First-principles data

Within PBEsol, GaAl2Sb3 (gallium aluminum antimonide) [Imm2] is found to have a unit-cell volume of 349.2 Å³ and a number of formula units Z of 2.